Formula & Symmetry & Functional & Result \\
\hline
CsMg₂O₁₀P₃ & Pbcn & DFT (r2SCAN) & unit cell volume (64 atoms) 948.5 Å³ \\
As₂CuNi₅Si & Amm2 & DFT (r2SCAN) & unit cell volume 217.8 Å³; number of atoms in the cell 18 \\
CaNiSe₂ (calcium nickel selenide) & Cmcm & DFT (r2SCAN) & unit cell volume (Z = 4) 363.9 Å³ \\
intermetallic Co₂Cu₅ & R3̄m & DFT (r2SCAN) & unit cell volume (hexagonal axes, Z = 3) 236.4 Å³ \\
A15 Nb3Sn & Pm-3n & revPBE & unit cell volume (8 atoms) 153.5 Å³ \\
elemental bismuth-V & - & DFT (LDA) & unit cell volume (2 atoms) 58.60 Å³ \\
NaLiSn₂S₅ (sodium lithium tin sulfide) & Ama2 & DFT (r2SCAN) & unit cell volume 922.7 Å³; number of formula units Z 4; volume per atom 25.63 Å³ \\
Ge₅S₆Sn & P2/m & DFT (r2SCAN) & unit cell volume (Z = 1) 244.9 Å³ \\